With DFT-r2SCAN, we obtain for chalcopyrite lithium thioindate an electronic permittivity by r2SCAN of 4.61.